- CBrN (Pmmn, #59): r²SCAN+D3(BJ) cell volume V 129.5 Å³, number of formula units Z 2
- Ba2CaMg2PbSb3 (P-3m1): DFT-r2SCAN cell volume V 635.6 Å³, number of formula units Z 2, volume per atom 35.31 Å³
- MgAgGa4 (P2/m, #10): DFT-r2SCAN cell volume V 106.9 Å³, number of formula units Z 1
- In3PAsSb (Imm2, #44): DFT-r2SCAN cell volume V (12 atoms) 355.7 Å³
- Na2CO2(C2O4) (C2/m, #12): DFT-HSE06 cell volume V (Z = 2) 345.4 Å³
- Na4NiO3 (Cc, #9): PBE+U cell volume V 477.8 Å³, number of atoms in the cell 32, volume per atom 14.93 Å³
- perovskite KFeF3: DFT-r2SCAN cell volume V (Z = 1) 69.20 Å³
- Ni12AlGe3 (P4/mmm): DFT-r2SCAN cell volume V (Z = 1) 176.2 Å³, volume per atom 11.01 Å³
- Ta2CBi2S2 (R-3m, #166): vdW-DF3-opt2 cell volume V (hexagonal axes) 424.0 Å³, number of formula units Z 3
- InAlN2 (P3m1, #156): DFT-PBE cell volume V 53.02 Å³, number of formula units Z 1
- BeSnP2 (I-42d): DFT-HSE06 cell volume V (Z = 4) 315.4 Å³, volume per atom 19.71 Å³
- rock-salt HfN (Fm-3m, #225): DFT-PBE cell volume V 93.20 Å³, number of formula units Z 4, volume per atom 11.65 Å³